First-principles data

fcc cobalt was studied in DFT (PBEsol), where its cell volume (4 atoms) equals 42.12 Å³. CdZnO2 in R3m was studied in PET-OMAD-S (machine-learned potential), where its unit cell volume (hexagonal axes) equals 165.7 Å³, its number of atoms in the cell equals 12 and its volume per atom equals 13.81 Å³. tetragonal AsBiGa2 in No. 122 was studied in PET-OMAD-S (machine-learned potential), where its volume of the unit cell (16 atoms) equals 428.1 Å³. Within DFT (r2SCAN), V2FeCo9 in P4/mmm is found to have a unit-cell volume of 131.8 Å³, a number of formula units Z of 1 and a volume per atom of 10.98 Å³. Within hybrid DFT (HSE06), monoclinic GePb3SSe3 in No. 8 is found to have a conventional cell volume of 440.0 Å³ and a number of formula units Z of 2. Hf2ZrTaO8 in Pmm2 was studied in MACE-MPA-0 (machine-learned potential), where its unit-cell volume equals 248.7 Å³ and its number of atoms in the cell equals 12. Within PET-OMat-S (machine-learned potential), tetragonal ordered Mg0.5Cd0.5S in No. 115 is found to have a cell volume (4 atoms) of 98.31 Å³. Within r2SCANh, tetragonal lithium beryllium silicate in No. 82 is found to have a unit-cell volume of 139.2 Å³, a number of formula units Z of 2 and a volume per atom of 8.700 Å³. rhombohedral GaS5Sc4 in No. 166 was studied in DFT (r2SCAN), where its cell volume V (hexagonal axes) equals 568.5 Å³, its number of atoms in the cell equals 30 and its volume per atom equals 18.95 Å³. Ga8O5(BO4)(BO3)3 in Cm was studied in DFT (r2SCAN), where its unit-cell volume equals 680.4 Å³ and its number of atoms in the cell equals 60. Within DFT (PBEsol), trigonal Al3GaP6Sc2 in No. 157 is found to have a unit-cell volume of 264.8 Å³ and a number of atoms in the cell of 12. Within DFT (r2SCAN), MgCrVF6 in Pmn21 is found to have a unit cell volume of 220.5 Å³ and a number of formula units Z of 2. Within DFT (r2SCAN), Cu7Sb2Te2 in P4mm is found to have a unit cell volume of 194.6 Å³ and a number of atoms in the cell of 11. Within r2SCAN+D3(BJ), C4H6Cl10Si4 in P-1 is found to have a conventional cell volume of 447.1 Å³ and a number of formula units Z of 1. Within DFT (r2SCAN), tetragonal Al3IrNiPt in No. 99 is found to have a unit cell volume (Z = 1) of 79.24 Å³. rhombohedral Fe3O6V in No. 155 was studied in r2SCAN+U, where its unit cell volume (hexagonal axes) equals 610.8 Å³ and its number of atoms in the cell equals 60. Within DFT (r2SCAN), monoclinic O8SnTa2Zn2 in No. 15 is found to have a unit-cell volume (Z = 4) of 656.8 Å³. Within DFT (PBE), monoclinic Ca3N4Sc2 in No. 15 is found to have a cell volume (36 atoms) of 572.3 Å³. Within PET-OMAD-S (machine-learned potential), hexagonal boron arsenide in No. 194 is found to have a unit cell volume of 49.59 Å³ and a number of atoms in the cell of 4. rhombohedral CdCrO6Sr3 in No. 167 was studied in PBE+U, where its volume of the unit cell (hexagonal axes) equals 944.5 Å³ and its number of atoms in the cell equals 66. Within DFT (r2SCAN), trigonal Br6CdCrK in No. 149 is found to have a unit cell volume (9 atoms) of 294.6 Å³ and a volume per atom of 32.73 Å³. Within MACE-MPA-0 (machine-learned potential), wolframite-type indium vanadate in No. 13 is found to have a unit cell volume (Z = 2) of 137.6 Å³ and a volume per atom of 11.47 Å³. triclinic C5H12Cl2N4OZn in No. 2 was studied in r2SCAN+rVV10, where its unit cell volume equals 509.0 Å³ and its number of atoms in the cell equals 50. Within optB88-vdW, MgO in Fm-3m is found to have a unit cell volume (8 atoms) of 77.23 Å³.